Calculated properties

Formula & Space group & Case & Theory & Result \\
\hline
Ba$_3$Au$_2$ intermetallic & R-3 & - & r2SCAN & energy above hull 0.0 meV/atom; cohesive energy 3.25 eV/atom; states at Fermi level 0.84 per eV per atom; unenhanced Sommerfeld coefficient 9.85 mJ/(mol K²); density 7.02 g/cm³; formation energy with spin-orbit coupling -0.657 eV/atom \\
LaRh$_2$Si$_2$ (lanthanum rhodium silicide) & I4/mmm & - & r2SCAN & energy above hull 0.0 meV/atom; cohesive energy 5.96 eV/atom; states at Fermi level 0.50 per eV per atom; unenhanced Sommerfeld coefficient 5.85 mJ/(mol K²); density 7.55 g/cm³ \\
Ta$_2$V$_3$Cu intermetallic & R-3m & - & PBEsol+DMFT & electronic heat capacity coefficient γ 18.630 mJ/(mol K²) \\
Sr$_2$Ca$_6$Mg intermetallic & P-6m2 & - & r2SCAN & energy above hull 89 meV/atom; cohesive energy 1.91 eV/atom; states at Fermi level 0.81 per eV per atom; unenhanced Sommerfeld coefficient 17.19 mJ/(mol K²); density 1.84 g/cm³ \\
Ag$_6$SiO$_4$(SeO$_4$) & I4$_1$/amd & - & r2SCAN & vibrational entropy (50 K) 67 J/(mol K); vibrational entropy (100 K) 174 J/(mol K); vibrational entropy (200 K) 336 J/(mol K); vibrational entropy (298 K) 454 J/(mol K); vibrational entropy (600 K) 698 J/(mol K); vibrational entropy (1000 K) 893 J/(mol K) \\
VNi6Pt2 & C2/m & - & r2SCAN & energy above hull 32 meV/atom; cohesive energy 5.07 eV/atom; states at Fermi level 0.90 per eV per atom; unenhanced Sommerfeld coefficient 19.17 mJ/(mol K²); density 12.3 g/cm³; formation energy with spin-orbit coupling -0.188 eV/atom \\
Ba3Pt2Bi3 & Cmcm & - & r2SCAN+rVV10 & energy above hull 36 meV/atom; cohesive energy 4.22 eV/atom; states at Fermi level 0.37 per eV per atom; unenhanced Sommerfeld coefficient 6.96 mJ/(mol K²); density 9.54 g/cm³; formation energy with spin-orbit coupling -0.862 eV/atom \\
Co2Cu2Al & I4/mmm & (001) surface, 7.1 Å film & PBEsol+DMFT & electronic heat capacity coefficient γ 37.355 mJ/(mol K²) \\
CaVB$_4$ (calcium vanadium boride) & P6/mmm & - & PBEsol+DMFT & electronic heat capacity coefficient γ 6.450 mJ/(mol K²) \\
CuAlSn2O6 & C2/m & - & PET-MAD, harmonic, at constant volume, on a structure that the potential relaxed and DFT didn't & harmonic heat capacity at 298 K by a learned potential 183 J/(mol K) \\
chromium tetraboride (CrB4) & Immm & +1.6% biaxial strain parallel to (001), zero out-of-plane strain & PBEsol+DMFT & electronic heat capacity coefficient γ 1.675 mJ/(mol K²) \\
Ti$_3$Cd intermetallic & P6$_3$/mmc & - & PBEsol+DMFT & electronic heat capacity coefficient γ 22.536 mJ/(mol K²) \\
Pd$_6$NiAl$_2$ intermetallic & Fmmm & - & PBEsol+DMFT & electronic heat capacity coefficient γ 21.933 mJ/(mol K²) \\
YMgCo$_4$ intermetallic & F-43m & - & r2SCAN & energy above hull 24 meV/atom; cohesive energy 4.19 eV/atom; states at Fermi level 1.08 per eV per atom; unenhanced Sommerfeld coefficient 15.18 mJ/(mol K²); density 6.70 g/cm³ \\
VFeCoPd intermetallic & Pmmm & - & PBEsol+DMFT & electronic heat capacity coefficient γ 27.980 mJ/(mol K²) \\
CaCuSn3 & Cmmm & - & r2SCAN & energy above hull 29 meV/atom; cohesive energy 3.46 eV/atom; states at Fermi level 0.30 per eV per atom; unenhanced Sommerfeld coefficient 3.50 mJ/(mol K²); density 6.11 g/cm³; formation energy with spin-orbit coupling -0.304 eV/atom \\
Ta$_5$Pt intermetallic & C2/m & - & r2SCAN & energy above hull 41 meV/atom; cohesive energy 7.88 eV/atom; states at Fermi level 0.61 per eV per atom; unenhanced Sommerfeld coefficient 8.64 mJ/(mol K²); density 17.44 g/cm³; formation energy with spin-orbit coupling -0.305 eV/atom \\
1T-titanium ditelluride (TiTe2) & P-3m1 & - & PBEsol+DMFT & electronic heat capacity coefficient γ 3.930 mJ/(mol K²) \\
Cu3ScO6 & Cmmm & - & r2SCAN & vibrational entropy (50 K) 7 J/(mol K); vibrational entropy (100 K) 33 J/(mol K); vibrational entropy (200 K) 105 J/(mol K); vibrational entropy (298 K) 171 J/(mol K); vibrational entropy (600 K) 320 J/(mol K); vibrational entropy (1000 K) 442 J/(mol K) \\
double perovskite Sr$_2$TmSbO$_6$ & - & - & r2SCAN & isochoric heat capacity (50 K) 40 J/(mol K); isochoric heat capacity (100 K) 99 J/(mol K); isochoric heat capacity (200 K) 168 J/(mol K); isochoric heat capacity (298 K) 201 J/(mol K); isochoric heat capacity (600 K) 234 J/(mol K); isochoric heat capacity (1000 K) 244 J/(mol K) \\
BeCdSi$_2$P$_4$ & I-4 & - & PBEsol & lowest optical phonon at the zone centre (negative if imaginary) 100.9 cm⁻¹; mean electronic relative permittivity 10.72; mean linear thermal expansion coefficient at 300 K 4.103 10⁻⁶/K; mean Grüneisen parameter at 300 K 0.610; heat capacity at constant pressure at 300 K 162.40 J/(mol K); entropy at 298.15 K 172.56 J/(mol K) \\
Ca$_6$IrPt intermetallic & P-31c & - & r2SCAN & energy above hull 53 meV/atom; cohesive energy 3.60 eV/atom; states at Fermi level 0.51 per eV per atom; unenhanced Sommerfeld coefficient 9.68 mJ/(mol K²); density 3.83 g/cm³; formation energy with spin-orbit coupling -0.406 eV/atom \\
TiTa$_3$Si$_2$ (titanium tantalum silicide) & Fmm2 & biaxial ε$_∥$ = +1%, (001) plane & PBEsol+DMFT & electronic heat capacity coefficient γ 9.534 mJ/(mol K²) \\
TaMnIrNi intermetallic & Pmmm & - & PBEsol+DMFT & electronic heat capacity coefficient γ 35.040 mJ/(mol K²) \\